DFT results

ordered Nb2W2.5Mo0.5 (P4/mmm, #123) by r2SCAN meta-GGA -> lattice parameter along the a axis 3.213 Å, unit-cell parameter c 16.11 Å, density ρ 13.85 g/cc, average nearest-neighbor distance 2.776 Å